{"compound": "ScIr2Zn", "space_group": "P4/mmm", "method": "r²SCAN", "volume-specific absorption cross-section σ_abs/V of a small sphere in H₂O (400–700 nm) [μm²/μm³]": 16, "volume-specific absorption cross-section σ_abs/V of a small sphere in H₂O (700–1350 nm) [μm²/μm³]": 7.4}
{"compound": "AgNbS3", "space_group": "Cmcm", "method": "r²SCAN", "volume-specific absorption cross-section σ_abs/V of a small sphere in H₂O (400–700 nm) [μm²/μm³]": 6.4, "volume-specific absorption cross-section σ_abs/V of a small sphere in H₂O (700–1350 nm) [μm²/μm³]": 1.5}
{"compound": "ScCu2In", "space_group": "P63/mmc", "method": "r²SCAN", "volume-specific absorption cross-section σ_abs/V of a small sphere in H₂O (400–700 nm) [μm²/μm³]": 16, "volume-specific absorption cross-section σ_abs/V of a small sphere in H₂O (700–1350 nm) [μm²/μm³]": 8.8}
{"compound": "Ba4CaB3N6", "space_group": "Im-3m", "method": "r²SCAN", "volume-specific absorption cross-section σ_abs/V of a small sphere in H₂O (400–700 nm) [μm²/μm³]": 3.7, "volume-specific absorption cross-section σ_abs/V of a small sphere in H₂O (700–1350 nm) [μm²/μm³]": 14}
{"compound": "YIr2Al10", "space_group": "Cmcm", "method": "r²SCAN", "volume-specific absorption cross-section σ_abs/V of a small sphere in H₂O (400–700 nm) [μm²/μm³]": 10, "volume-specific absorption cross-section σ_abs/V of a small sphere in H₂O (700–1350 nm) [μm²/μm³]": 3.8}
{"compound": "Sr3Pd2Ga9", "space_group": "Immm", "method": "r²SCAN", "volume-specific absorption cross-section σ_abs/V of a small sphere in H₂O (400–700 nm) [μm²/μm³]": 15, "volume-specific absorption cross-section σ_abs/V of a small sphere in H₂O (700–1350 nm) [μm²/μm³]": 4.2}
{"compound": "LaZn3In", "space_group": "Cmme", "method": "r²SCAN", "volume-specific absorption cross-section σ_abs/V of a small sphere in H₂O (400–700 nm) [μm²/μm³]": 16, "volume-specific absorption cross-section σ_abs/V of a small sphere in H₂O (700–1350 nm) [μm²/μm³]": 6.3}
{"compound": "Ti3Ni2Rh", "space_group": "P4/mmm", "method": "r²SCAN", "volume-specific absorption cross-section σ_abs/V of a small sphere in H₂O (400–700 nm) [μm²/μm³]": 11, "volume-specific absorption cross-section σ_abs/V of a small sphere in H₂O (700–1350 nm) [μm²/μm³]": 6.6}
{"compound": "MgPd2In6", "space_group": "C2/m", "method": "r²SCAN", "volume-specific absorption cross-section σ_abs/V of a small sphere in H₂O (400–700 nm) [μm²/μm³]": 12, "volume-specific absorption cross-section σ_abs/V of a small sphere in H₂O (700–1350 nm) [μm²/μm³]": 2.9}
{"compound": "Ca2ZrTiAs4", "space_group": "P2/m", "method": "r²SCAN", "volume-specific absorption cross-section σ_abs/V of a small sphere in H₂O (400–700 nm) [μm²/μm³]": 14, "volume-specific absorption cross-section σ_abs/V of a small sphere in H₂O (700–1350 nm) [μm²/μm³]": 5.6}
{"compound": "Sr4RhZn3", "space_group": "Pmm2", "method": "r²SCAN", "volume-specific absorption cross-section σ_abs/V of a small sphere in H₂O (400–700 nm) [μm²/μm³]": 30, "volume-specific absorption cross-section σ_abs/V of a small sphere in H₂O (700–1350 nm) [μm²/μm³]": 7.4}
{"compound": "Mg2GaAl", "space_group": "P4/mmm", "method": "r²SCAN", "volume-specific absorption cross-section σ_abs/V of a small sphere in H₂O (400–700 nm) [μm²/μm³]": 5.8, "volume-specific absorption cross-section σ_abs/V of a small sphere in H₂O (700–1350 nm) [μm²/μm³]": 2.9}
{"compound": "Y2Ni2Ir", "space_group": "C2/c", "method": "r²SCAN", "volume-specific absorption cross-section σ_abs/V of a small sphere in H₂O (400–700 nm) [μm²/μm³]": 14, "volume-specific absorption cross-section σ_abs/V of a small sphere in H₂O (700–1350 nm) [μm²/μm³]": 4.7}
{"compound": "PdAg2Zn4", "space_group": "P2/m", "method": "r²SCAN", "volume-specific absorption cross-section σ_abs/V of a small sphere in H₂O (400–700 nm) [μm²/μm³]": 18, "volume-specific absorption cross-section σ_abs/V of a small sphere in H₂O (700–1350 nm) [μm²/μm³]": 2.0}
{"compound": "ZrPd7", "space_group": "Fm-3m", "method": "r²SCAN", "volume-specific absorption cross-section σ_abs/V of a small sphere in H₂O (400–700 nm) [μm²/μm³]": 16, "volume-specific absorption cross-section σ_abs/V of a small sphere in H₂O (700–1350 nm) [μm²/μm³]": 5.2}
{"compound": "Ca2Zn3In", "space_group": "Cm", "method": "r²SCAN", "volume-specific absorption cross-section σ_abs/V of a small sphere in H₂O (400–700 nm) [μm²/μm³]": 21, "volume-specific absorption cross-section σ_abs/V of a small sphere in H₂O (700–1350 nm) [μm²/μm³]": 4.6}